{"formula": "RhSc6Se2", "sg": "P-62m, No. 189", "xc": "DFT (r2SCAN)", "absorption cross section per unit volume of a small sphere in water from 400 to 700 nm [μm²/μm³]": 20, "absorption cross section per unit volume of a small sphere in water from 700 to 1350 nm [μm²/μm³]": 5.4}
{"formula": "ZnHgMg3S5", "sg": "R3m, No. 160", "xc": "SevenNet-l3i5 (machine-learned potential)", "volume [Å³/atom]": 23.3}